Crystal	Theory	Remark	Result
monoclinic Cu2SnS3(010)/cubic ZnS(110) interface	r2SCAN+rVV10	-	interfacial work of separation 1.31 J/m^2; shortest film–substrate distance 2.29 angstrom; dipole-induced potential shift at the interface 0.359 eV
cubic GaP(111)B/trigonal La2O3(0001) interface	r2SCAN+rVV10	-	interfacial work of separation 1.01 J/m^2; shortest film–substrate distance 1.82 angstrom; dipole-induced potential shift at the interface 0.837 eV
fcc Au(111)/hexagonal Na3As(0001) interface	r2SCAN+rVV10	this method failed a lab check: work of separation	interfacial work of separation 0.890 J/m^2
P63/mmc Ti3Al(0001) on I4/mmm Ba2ZrS4(001)	r2SCAN+rVV10	this method failed a lab check: work of separation	interfacial work of separation 1.78 J/m^2
zinc-blende AlSb(110)/cubic Ag3PO4(110) interface	r2SCAN+rVV10	-	interfacial work of separation 1.64 J/m^2; shortest film–substrate distance 1.77 angstrom; dipole-induced potential shift at the interface 0.07 eV
orthorhombic LaGaO3(100)/tetragonal BaSrTi2O6(100) [perovskite (110)] interface	r2SCAN+rVV10	-	interfacial work of separation 3.03 J/m^2; shortest film–substrate distance 1.92 angstrom; dipole-induced potential shift at the interface 0.36 eV
R-3m La2GeI2(0001) on P63/mmc MoTe2(0001)	r2SCAN+rVV10	-	interfacial work of separation 0.211 J/m^2; shortest film–substrate distance 3.86 angstrom; dipole-induced potential shift at the interface 0.0122 eV
Ibam SiS2(010) on I4/mmm Cs2HgO2(001)	r2SCAN+rVV10	-	interfacial work of separation 0.146 J/m^2; shortest film–substrate distance 3.64 angstrom; dipole-induced potential shift at the interface 0.506 eV
monoclinic V2O5(001)/hexagonal CdS(10-10) interface	r2SCAN+rVV10	-	interfacial work of separation 0.250 J/m^2; shortest film–substrate distance 2.33 angstrom; dipole-induced potential shift at the interface 0.904 eV
P31c Si3N4(10-10) on Pnma YCrO3(001)	r2SCAN+rVV10	-	interfacial work of separation 4.32 J/m^2; shortest film–substrate distance 1.67 angstrom; dipole-induced potential shift at the interface 3.25 eV
Zn(0001)/Sn-terminated Ti2SnC(0001) (211 MAX type) interface	r2SCAN+rVV10	-	interfacial work of separation 1.13 J/m^2; work of adhesion (limited to the metal's work of cohesion) 1.13 J/m^2; Young's contact angle 17.3 deg; film–substrate separation 2.83 angstrom
hexagonal Co(0001)/orthorhombic AuSn4(001) interface	r2SCAN+rVV10	-	interfacial work of separation 2.32 J/m^2; shortest film–substrate distance 2.57 angstrom; interfacial contact potential 0.62 eV
tetragonal MoO2(100)/monoclinic Ir4Si5(100) interface	r2SCAN+rVV10	-	interfacial work of separation 1.60 J/m^2; shortest film–substrate distance 1.68 angstrom; interfacial contact potential 1.47 eV
hexagonal Hf(0001)/tetragonal TlInTe2(100) interface	r2SCAN+rVV10	this method failed a lab check: work of separation	interfacial work of separation 1.99 J/m^2
Au(111)/TiC(001) (rock salt type) interface	r2SCAN+rVV10	-	interfacial work of separation 1.83 J/m^2; work of adhesion (limited to the metal's work of cohesion) 1.83 J/m^2; Young's contact angle 60 deg; film–substrate separation 2.28 angstrom
Pbca ZnAs(100) on I41/a SrZnF4(112)	r2SCAN+rVV10	-	interfacial work of separation 0.703 J/m^2; shortest film–substrate distance 2.07 angstrom; dipole-induced potential shift at the interface 0.778 eV